- TiPd12Sb3 (space group P4/mmm): r2SCAN meta-GGA lightness (L*) 83, a* 1, b* coordinate in CIELAB colour space 3, C* (CIELAB color) 3
- tetragonal Al$_3$Pd$_2$Ir (space group P4/mmm, No. 123): r2SCAN meta-GGA lightness (L*) 73, a* 4, b* coordinate in CIELAB colour space 16, C* (CIELAB color) 17
- orthorhombic Ta$_4$HfB$_6$ (space group Cmmm, No. 65): r2SCAN meta-GGA lightness (L*) 77, a* 1, b* coordinate in CIELAB colour space 6, C* (CIELAB color) 6
- LaNiAu (space group P21/c): r2SCAN meta-GGA lightness (L*) 79, a* 0.00, b* coordinate in CIELAB colour space 2, C* (CIELAB color) 2
- LaZrSn (space group P4/nmm): r2SCAN meta-GGA lightness (L*) 75, a* -2, b* coordinate in CIELAB colour space 4, C* (CIELAB color) 4
- trigonal Al$_6$Ta$_{10}$B (space group P$\bar{3}$1m, No. 162): r2SCAN meta-GGA lightness (L*) 79, a* 2, b* coordinate in CIELAB colour space 3, C* (CIELAB color) 3
- tetragonal Ag$_3$F$_2$ (space group I4/mmm, No. 139): r2SCAN meta-GGA lightness (L*) 44, a* -1, b* coordinate in CIELAB colour space -11, C* (CIELAB color) 11
- orthorhombic AlRh$_2$ (space group Pnma, No. 62): r2SCAN meta-GGA lightness (L*) 85, a* -3, b* coordinate in CIELAB colour space 4, C* (CIELAB color) 6
- Sr2Ga2Ge3 (space group Cmcm): r2SCAN meta-GGA lightness (L*) 79, a* 0.00, b* coordinate in CIELAB colour space 3, C* (CIELAB color) 3
- Zr3Co2Si7 (space group P2/m): r2SCAN meta-GGA lightness (L*) 80, a* 1, b* coordinate in CIELAB colour space 4, C* (CIELAB color) 4
- monoclinic AlIn$_2$Au$_5$ (space group Cm, No. 8): r2SCAN meta-GGA lightness (L*) 89, a* -1, b* coordinate in CIELAB colour space 4, C* (CIELAB color) 4
- rhombohedral Sn$_2$Cu$_2$Mg$_2$Ca (space group R$\bar{3}$m, No. 166): r2SCAN meta-GGA lightness (L*) 74, a* 6, b* coordinate in CIELAB colour space -7, C* (CIELAB color) 10
- rhombohedral GaMg$_2$As (space group R$\bar{3}$m, No. 166): r2SCAN meta-GGA lightness (L*) 66, a* 1, b* coordinate in CIELAB colour space -8, C* (CIELAB color) 8
- tetragonal Ga$_{10}$PdLa$_2$ (space group I4/mmm, No. 139): r2SCAN meta-GGA lightness (L*) 82, a* 1, b* coordinate in CIELAB colour space 0.00, C* (CIELAB color) 1
- monoclinic Bi$_3$Ni$_2$Te (space group C2/m, No. 12): r2SCAN meta-GGA lightness (L*) 80, a* 0.00, b* coordinate in CIELAB colour space 2, C* (CIELAB color) 2
- Y2Zn3Ga5 (space group Ibam): r2SCAN meta-GGA lightness (L*) 82, a* -2, b* coordinate in CIELAB colour space 1, C* (CIELAB color) 2
- Mg3AgZn2 (space group Cmmm): r2SCAN meta-GGA lightness (L*) 94, a* 1, b* coordinate in CIELAB colour space 2, C* (CIELAB color) 2
- orthorhombic SnTaSb (space group Fddd, No. 70): r2SCAN meta-GGA lightness (L*) 78, a* -1, b* coordinate in CIELAB colour space 1, C* (CIELAB color) 2
- Ca3Cu6Ga5 (space group Immm): r2SCAN meta-GGA lightness (L*) 83, a* -3, b* coordinate in CIELAB colour space 8, C* (CIELAB color) 9
- trigonal Al$_6$PtY$_2$ (space group P$\bar{3}$m1, No. 164): r2SCAN meta-GGA lightness (L*) 81, a* -1, b* coordinate in CIELAB colour space 3, C* (CIELAB color) 3
- tetragonal PdIrY$_2$C (space group P4/mmm, No. 123): r2SCAN meta-GGA lightness (L*) 72, a* 1, b* coordinate in CIELAB colour space 7, C* (CIELAB color) 7
- orthorhombic Au$_4$Pd$_3$Sr$_2$ (space group Fmmm, No. 69): r2SCAN meta-GGA lightness (L*) 81, a* -1, b* coordinate in CIELAB colour space 4, C* (CIELAB color) 5
- tetragonal Cu$_8$Ir (space group I4/mmm, No. 139): r2SCAN meta-GGA lightness (L*) 84, a* 0.00, b* coordinate in CIELAB colour space 4, C* (CIELAB color) 4
- SrMg4 (space group I4/m): r2SCAN meta-GGA lightness (L*) 92, a* 0.00, b* coordinate in CIELAB colour space 2, C* (CIELAB color) 2